Calculated properties

r²SCAN+rVV10 run on ML GeSe contacted by Re(0001) (remark: the sheet didn't stay whole) finished: W_ad (unrelaxed) = 2.447 J/m2, interfacial spacing = 2.351 angstrom, WF of the contact = 5.038 eV, vacuum level shift on adding the 2D layer = -0.650 eV